Simulation summary

Calculations on cubic SrAg<sub>4</sub>Bi in F-43m with r2SCAN meta-GGA yield a Fermi-level density of states of 0.30 per eV per atom.
With r2SCAN meta-GGA, we obtain for tetragonal ScAgSn<sub>2</sub> in P4/mmm a Fermi-level density of states of 0.44 per eV per atom.
With r2SCAN meta-GGA, we obtain for MnRuIr6 in P-6m2 a Fermi-level density of states of 0.84 per eV per atom.
Calculations on tetragonal Sc<sub>4</sub>FePt<sub>3</sub> in P4/mmm with r2SCAN meta-GGA yield a Fermi-level density of states of 0.68 per eV per atom.
With r2SCAN meta-GGA, we obtain for tetragonal Ba<sub>4</sub>Ag in I4/m a Fermi-level density of states of 0.88 per eV per atom.